| compound | symmetry | method | result |
|---|---|---|---|
| HgAu₂ZnGa | P3m1 | r2SCAN | unit cell volume 98.16 Å³; number of formula units Z 1 |
| PbB₂Se₂S₂ | C2 | WC | unit cell volume 280.9 Å³; number of atoms in the cell 14; volume per atom 20.06 Å³ |
| YCu₄Zn₂ | I4/mmm | PET-OMAD-S (machine-learned potential) | unit cell volume 198.2 Å³; number of formula units Z 2 |
| double perovskite Sr₂MnMoO₆ | P2₁/c | r²SCAN+U | unit cell volume 257.0 Å³; number of formula units Z 2; volume per atom 12.85 Å³ |
| SrCaCu₂As₂ | P-3m1 | r2SCAN | unit cell volume 126.2 Å³; number of atoms in the cell 6; volume per atom 21.03 Å³ |
| HgMg₃Se₄ | P-43m | PET-OMat-S (machine-learned potential) | unit cell volume 222.8 Å³; number of formula units Z 1 |
| Ta₂Se | P4/nmm | rVV10 | unit cell volume (6 atoms) 118.6 Å³ |
| HgZn₂CdSSe₃ | Cm | r2SCAN | unit cell volume 397.8 Å³; number of formula units Z 2 |
| LaNi₂Sn₂ | I4/mmm | MACE-MPA-0 (machine-learned potential) | unit cell volume 212.6 Å³; number of atoms in the cell 10 |
| NaY₇C₄ | P-6m2 | r2SCAN | unit cell volume 282.2 Å³; number of formula units Z 1 |
| MgZnS2 | I-42d | PBE | unit cell volume 345.9 Å³; number of formula units Z 4 |
| Pt₄Pd | C2/m | PBEsol | unit cell volume 149.2 Å³; number of formula units Z 2; volume per atom 14.92 Å³ |
| CuAg₃ | P-6m2 | MS-PBEl | unit cell volume 63.56 Å³; number of formula units Z 1 |
| Pd3Au2Zn | Cmmm | r2SCAN | unit cell volume (Z = 2) 186.6 Å³; volume per atom 15.55 Å³ |
| CaCd₂TeO₆ | R3 | r2SCAN | unit cell volume (hexagonal axes) 391.7 Å³; number of atoms in the cell 30; volume per atom 13.06 Å³ |
| HfN | P6₃/mmc | r2SCAN | unit cell volume 93.04 Å³; number of atoms in the cell 8; volume per atom 11.63 Å³ |
| Sc₂CI₂ | P-3m1 | PET-OMat-S+D3(BJ) (machine-learned potential) | unit cell volume (5 atoms) 112.9 Å³ |
| In₂AlAsSb₂ | Cm | MACE-MPA-0 (machine-learned potential) | unit cell volume (24 atoms) 761.0 Å³; volume per atom 31.71 Å³ |
| YZn₂Ge₂ | Cmcm | PBEsol | unit cell volume 354.1 Å³; number of atoms in the cell 20 |
| ThPd₃ | Pm-3m | r2SCAN | unit cell volume 73.96 Å³; number of formula units Z 1 |
| TaW₂Mo | F-43m | PBEsol | unit cell volume (16 atoms) 255.6 Å³ |
| MnF₂ | Pbcn | r²SCAN+rVV10 | unit cell volume 150.7 Å³; number of atoms in the cell 12 |
| Sc2LiGa | I4/mmm | HSE06 | unit cell volume 153.2 Å³; number of formula units Z 2; volume per atom 19.15 Å³ |
| FeSi-type PtAl | - | r²SCAN+SOC | unit cell volume 115.8 Å³; number of atoms in the cell 8 |
| MgZn3Te4 | Pmm2 | MACE-MPA-0 (machine-learned potential) | unit cell volume 248.2 Å³; number of formula units Z 1 |
| MoIrRu₃Ni₃ | P-4m2 | HSE06 | unit cell volume 100.7 Å³; number of formula units Z 1 |
| TlSbO₃ | R-3 | r2SCAN | unit cell volume (hexagonal axes, 30 atoms) 548.7 Å³ |
| NbNiAl₂ | I-4m2 | LDA | unit cell volume (Z = 2) 113.2 Å³ |
| Ca2BiPO6 | Cmc21 | MACE-MPA-0 (machine-learned potential) | unit cell volume (40 atoms) 588.3 Å³ |
| TlCrF5 | Pmn21 | PBE+U | unit cell volume (28 atoms) 460.0 Å³ |
| WC-type OsB | - | MS2 | unit cell volume (2 atoms) 20.45 Å³; volume per atom 10.22 Å³ |
| ZnAl₂Se₄ | R-3m | rev-vdW-DF2 | unit cell volume (hexagonal axes, 21 atoms) 497.9 Å³ |